First-principles data

Within r2SCAN, ScOF (P21/c) is found to have an elastic stiffness constant C11 of 187 GPa, an elastic stiffness constant C12 of 103 GPa, an elastic stiffness constant C13 of 29.1 GPa, an elastic stiffness constant C22 of 184 GPa, an elastic stiffness constant C23 of 102 GPa and an elastic stiffness constant C33 of 119 GPa.